Computed values

When CsAcHfS4 in P21/m is calculated with r²SCAN+rVV10, the E_above_hull is 106 meV/atom, the E_coh is 5.36 eV/atom, the mass density is 4.88 g cm⁻³ and the E_form (SOC) is -1.984 eV/atom. We ran DFT-r2SCAN on La4Si2O7S3 in I4_1/amd and found that its splitting of the top two valence bands is 0.00 eV. When a Br substitutional (Br(Se)) in t-Se is calculated with r²SCAN+rVV10 with HSE06 band edges, the unpaired electron count at charge +1 is 0.00, the unpaired electron count at charge 0 is 1 and the unpaired electron count at charge -1 is 0.00. We ran DFT-PBE on W5B21 in P6_3/m (remark: in the model cell's axes, which needn't be the real crystal's) and found that its elastic modulus C11 is 610 GPa, its elastic modulus C12 is 110 GPa, its elastic modulus C13 is 145 GPa, its elastic modulus C33 is 530 GPa, its elastic modulus C44 is 259 GPa and its elastic modulus C66 is 250 GPa.